Q: What does DFT-PBEsol give for the zirconium tantalum nitride Zr<sub>4</sub>TaN<sub>4</sub> [No. 87]?
A: The volume of the unit cell (Z = 2) is 228.2 Å³.

Q: What does DFT-r2SCAN give for the rubidium lanthanum oxide RbLaO<sub>2</sub> [No. 194]?
A: The unit cell volume (8 atoms) is 158.0 Å³.

Task: estimate the r²SCAN+D3(BJ) result for W₄ReS₉Te [Cm, #8].
Answer: cell volume V (30 atoms) 567.8 Å³

Task: estimate the DFT-PBEsol result for La2NiBi6 [P-4m2].
Answer: unit cell volume 262.8 Å³, number of formula units Z 1 and volume per atom 29.20 Å³